Formula; Space group; Method; Remark; Result
cubic ZrPbO₃; -; PBEsol; -; "unit cell volume 70.63 Å³; number of formula units Z 1; volume per atom 14.13 Å³"
CrMo₄; No. 87; r2SCAN; -; "unit cell volume 148.5 Å³; number of atoms in the cell 10"
SC16 GaAs; -; HISS; -; "unit cell volume 331.1 Å³; number of formula units Z 8"
CaO; -; MS2; -; unit cell volume (8 atoms) 110.3 Å³
NiCoZr₂; No. 11; EAM (force field); doubtful: it relaxed to a cell whose proportions differ from the given one's by over 8%; "unit cell volume (8 atoms) 128.1 Å³; volume per atom 16.01 Å³"
HgKSbS₃; No. 15; r2SCAN+rVV10; -; "unit cell volume (48 atoms) 1268 Å³; volume per atom 26.41 Å³"
In₃Au₄Ag₂; No. 12; r2SCAN; -; "unit cell volume 360.0 Å³; number of atoms in the cell 18"
GaIn₂Zr; No. 139; r2SCAN; -; unit cell volume (8 atoms) 165.0 Å³
ordered Ga₀.₂₅Sc₀.₇₅N; No. 44; PET-MAD-S 1.6 (machine-learned potential); -; unit cell volume (16 atoms) 204.7 Å³
Al₂InSb₃; No. 156; LDA; -; unit cell volume (6 atoms) 182.2 Å³
Si3GeSn2; I-4m2; PBEsol; -; unit cell volume (12 atoms) 299.3 Å³
HfZrMoTe6; P3m1; r2SCAN+rVV10; -; unit cell volume (9 atoms) 257.5 Å³
GeZr₂TiO₈; No. 115; MACE-MPA-0 (machine-learned potential); -; "unit cell volume 133.3 Å³; number of formula units Z 1"
Li4CuB4; P-3m1; r2SCAN+rVV10; -; unit cell volume (Z = 1) 99.90 Å³
Yb4Bi3; I-43d; PBEsol; -; "unit cell volume 824.0 Å³; number of atoms in the cell 28"
SnZn₂GeN₄; No. 7; r2SCAN+D3(BJ); -; "unit cell volume 196.0 Å³; number of formula units Z 2"